First-principles data

compound, space group, theory, result
AcGe2, "I41/amd, #141", r2SCAN, volume of the unit cell 314.6 Å³; number of atoms in the cell 12
Bi2MgTiO6 (bismuth magnesium titanate), "R3, #146", r2SCAN, "cell volume V (hexagonal axes, Z = 3) 378.3 Å³"
fluorite-type lanthanum dihydride, -, PBE, conventional cell volume (Z = 4) 181.6 Å³
Sr2Pd3Ga2, "C2/m, #12", r2SCAN, unit cell volume (14 atoms) 307.2 Å³
CdZnGeO4, "Imma, #74", PET-OMat-S (machine-learned potential), cell volume V (28 atoms) 342.1 Å³
BaPbSi2O6, "P21, #4", r2SCAN, conventional cell volume (Z = 2) 318.6 Å³; volume per atom 15.93 Å³
NaBF4 (sodium borofluoride), "I-4, #82", r2SCAN, cell volume 262.1 Å³; number of formula units Z 2
HfCu4In, "P63mc, #186", r2SCAN, volume of the unit cell (Z = 2) 173.0 Å³